Simulation summary

At the r²SCAN+rVV10 level, Hf₂SnC MAX phase shows a bulk modulus B of 152 GPa. Measurements on it find a bulk modulus of 169 GPa (MAX phase).